First-principles data

crystal, symmetry, system, functional, result
hexagonal ordered Si0.5Ge0.5, P-6m2, -, r²SCAN, min. optical phonon freq. at Γ (imag. as negative) 66.89 cm^-1
ScZnGaAl, Pmmm, -, LDA, min. optical phonon freq. at Γ (imag. as negative) 123.2 cm^-1
tetragonal ordered BeMg0.5Cd0.5Se2, I-4, -, r²SCAN, min. optical phonon freq. at Γ (imag. as negative) 77.08 cm^-1
CsRbLi2Zn2O4, C222, "+2% uniaxial strain along [001], other dimensions held", PBEsol, min. optical phonon freq. at Γ (imag. as negative) 39.41 cm^-1; average electronic part of the relative permittivity 3.779; long-wavelength refractive index n∞ averaged over polarisation directions 1.944
tetragonal AgNi2Ta, P4/mmm, -, PBEsol, min. optical phonon freq. at Γ (imag. as negative) 106.1 cm^-1
cubic ordered Mg0.75Cd0.25O, P-43m, -, SevenNet-0 (machine-learned potential), min. optical phonon freq. at Γ (imag. as negative) 135.5 cm^-1
La4Ge2Br3Cl, Cm, -, PET-MAD-S 1.6+D3(BJ) (machine-learned potential), min. optical phonon freq. at Γ (imag. as negative) 65.72 cm^-1